Compound, Space group, System, Functional, Remark, Result
Rb2KNi2F7, I4/mmm, at 300 K, r2SCAN+U, -, median speed of heat-carrying phonons along the lowest-κ direction 1.8 km s⁻¹; median lifetime of heat-carrying phonons along the direction of lowest thermal conductivity 17 ps
Hg2Zn4S3Se3, "P3m1, trigonal", -2% uniaxial strain along [0001], HSE06, without LO-TO splitting, highest Γ-point phonon frequency 334 cm-1
CsNaZn3O4, "Cm, monoclinic", -, r2SCAN shifted to the HSE06 gap, -, long-wavelength index of refraction 1.89; electronic contribution to the dielectric constant 3.59; 589 nm refractive index 1.95; Δn (long-wavelength limit) 0.034; birefringence Δn at 589 nm 0.043; V-number 19
Mg2FeO4, Cmmm, -, r2SCAN+U, -, Mg-projected ⟨ω_ph⟩ 335 cm-1; Fe-projected ⟨ω_ph⟩ 363 cm-1; O-projected ⟨ω_ph⟩ 481 cm-1
ordered Hf0.5Zr0.5O2, -, "C diffusing interstitially, ordered ferroelectric, +4 charge state", HSE06, this method missed its lab check, E_m along [1 0 0] 0.97 eV
"CdGeAs2(101)/CuInSe2(101), coincidence cell 2", -, -, r2SCAN+rVV10, this method missed its lab check, valence band step from CuInSe2 to CdGeAs2 0.28 eV; conduction band step from CuInSe2 to CdGeAs2 0.38 eV
CaSnF6, R-3, "interstitial F, in the growth that favours it most", r2SCAN with HSE06 band edges, -, formation energy E_f of the defect with charge +1 for a Fermi level at the top of the valence band 0.62 eV; formation energy E_f of the defect with charge 0 for a Fermi level at the top of the valence band 1.90 eV; formation energy E_f of the defect with charge -1 for a Fermi level at the top of the valence band 4.86 eV
Tl3TaSe4, "I-43m, cubic", -, r2SCAN+rVV10, -, per-atom electron population of the occupied Tl(6s) states 1.9; barycentre of the filled part of the Tl 6s band referenced to the valence band edge E_v -3.94 eV; per-atom electron population of the occupied Tl(6p) states 1.0; per-atom electron population of the occupied Ta(5d) states 3.7; per-atom electron population of the occupied Se(4p) states 4.4; barycentre of the filled part of the Se 4p band referenced to the valence band edge E_v -1.62 eV
LaYRu2Si2, P4mm, -, r2SCAN, -, mean interband ε″ (800–2500 nm) 25
γ-TiAl, P4/mmm, -, rVV10, -, c33 171 GPa; c44 116 GPa; c66 40.9 GPa
Y2Pd6Si, "R-3m, rhombohedral", -, r2SCAN, -, density of electronic states at ε_F 0.31 per eV per atom
WO3, Cmcm, electrons, HSE06 + SOC, -, peak τ-scaled power factor σS²/τ at room temperature 17 ×10¹⁰ W/(m K² s); peak τ-scaled power factor σS²/τ at 600 K 44 ×10¹⁰ W/(m K² s); peak τ-scaled power factor σS²/τ at 900 K 70 ×10¹⁰ W/(m K² s)
Hf2TiCu, P4/mmm, -, r2SCAN, -, ħω_p 3.32 eV; root-mean-square Fermi velocity 3.21 ×10⁵ m/s; product of electrical resistivity ρ and carrier mean free path λ 15.7 ×10⁻¹⁶ Ω m²; lowest Drude plasma frequency 2.72 eV; maximum plasma frequency 3.58 eV; resistivity scaling figure of merit ρλ for the best axis 13.5 ×10⁻¹⁶ Ω m²
AgCuHgGeTe4, "I-4, tetragonal", -, GW (G₀W₀@HSE06), -, VBM quasiparticle weight Z 0.72; quasi-particle pole strength at the conduction band bottom 0.74
Y6CoIn2, "Fm-3m, cubic", -, r2SCAN, -, per-atom electron population of the occupied In(5p) states 2.6; centre of gravity of the occupied In 5p states with respect to the Fermi energy -1.34 eV
BiScIn2O6, R3, at 600 K, r2SCAN, -, frequency below which phonons contribute 50% of κ_L 41 cm-1; frequency below which phonons contribute 90% of κ_L 155 cm-1
MnFeS2, "P-4m2, tetragonal", -, rVV10, doubtful, density of states within about 0.2 eV of the Fermi energy 0.642 states/eV per atom; mean Fermi velocity ⟨v_F⟩ 1.021 10⁵ m/s; DOS spin polarization near E_F 49.61 %; isotropic shear modulus μ (Hill approximation) 20.38 GPa; Hill-averaged Young's modulus 50.53 GPa; c11 81.91 GPa
Rb3Cu2Cl7 (001) surface, "Ccce, orthorhombic", "outermost layer 2 Cl, subsurface Rb3Cu2Cl3, from the bulk band edges", HSE06, -, surface ionization energy 7.67 eV
Ca8Mg2Cu, "C2/m, monoclinic", -, r2SCAN, -, V_zz at the Mg nucleus -0.49 ×10²¹ V/m²; quadrupole asymmetry parameter for magnesium 0.29; modulus of the magnesium nuclear quadrupole coupling e²Qq/h 2.35 MHz; highest Mg NQR frequency 0.695 MHz; V_zz at the Cu nucleus -4.73 ×10²¹ V/m²; quadrupole asymmetry parameter for copper 0.53
In5GaAs2Sb4, "Cm, monoclinic", -, optPBE-vdW, -, cell volume per atom 33.5 Å3/atom
PrBi2O4I, P4/mmm, at 600 K, r2SCAN, -, 3rd-order/2nd-order force ratio in percent for thermal displacements with classical statistics 23; % of heat-carrying phonon scattering from 4ph processes 23; off-diagonal contribution to lattice thermal conductivity in percent 13
ZrAgB, "P-3m1, trigonal", -, r2SCAN, -, interband contribution to ε_2 at 3 eV 10; interband contribution to ε_2 at 5 eV 6.5
CuBi3O6, "P2/m, monoclinic", -, MACE-MPA-0 (machine-learned potential), -, enthalpy of formation -1.20 eV atom⁻¹
Ge2TeI2, R-3m, -, r2SCAN+rVV10, -, ΔE_hull 34 meV/atom; crystal binding energy relative to isolated atoms 2.88 eV atom⁻¹; mass per unit volume 5.51 g/cm3; DFT+SOC formation energy -0.167 eV atom⁻¹
MoCuSi2, "P4/nmm, tetragonal", -, r2SCAN, -, net magnetization 0.00 Bohr magnetons per atom
MgPt2Ni, "Cmmm, orthorhombic", -, MACE-MPA-0 (machine-learned potential), -, wavenumber of the lowest-lying optical phonon at the Brillouin zone centre (negative if imaginary) 60.41 cm-1
Ag3VSe3S, "R3m, rhombohedral", n-type carriers, r2SCAN + SOC, "The undoped crystal's own electrons and holes change the coefficient by 10 μV/K or more up to 10¹⁹ per cm³ at 600 K and up to 10²⁰ at 900 K, and the second set's often at heavier doping and lower temperature too. Those values, of which some even have their sign reversed, hang on the gap, and on giving electrons and holes the same relaxation time. r2SCAN usually makes a gap too narrow. HSE06 gives these bands a gap of 1.53 eV; The electrons are so heavy that they may hop rather than move in bands, which the calculation assumes", peak τ-scaled power factor σS²/τ at room temperature 26 ×10¹⁰ W/(m K² s); peak τ-scaled power factor σS²/τ at 600 K 30 ×10¹⁰ W/(m K² s); peak τ-scaled power factor σS²/τ at 900 K 28 ×10¹⁰ W/(m K² s)
Nb2V2C3, "C2/m, monoclinic", -, r2SCAN, without LO-TO splitting, highest Γ-point phonon frequency 711 cm-1
Cs11In2O6, P21/c, -, r2SCAN, -, enthalpy of formation -1.07 eV atom⁻¹
PrVO4, "P21/c, monoclinic", -, r2SCAN, -, shear modulus 46 GPa; modulus of elasticity 121 GPa
non-crystalline Ta0.5Ti0.35Bi0.15O2.17, -, -, r2SCAN+rVV10, a learned potential made the glass, minimum thermal conductivity κ_min at room temperature from the Cahill model 0.81 W/m-K; high-temperature limit of the Cahill-Pohl minimum thermal conductivity 0.88 W/m-K; longitudinal wave velocity 4.35 km s⁻¹; S-wave velocity 2.30 km s⁻¹
CaBiNiO(PO4)2, "Pnma, orthorhombic", -, r2SCAN+U, -, Ca 3d PDOS at E_F (states/eV/Ca atom) 0.008; Bi 6s PDOS at E_F (states/eV/Bi atom) 0.32; Bi 6p PDOS at E_F (states/eV/Bi atom) 0.072; Ni 3d PDOS at E_F (states/eV/Ni atom) 0.064; P 3p PDOS at E_F (states/eV/P atom) 0.007; O 2p PDOS at E_F (states/eV/O atom) 0.11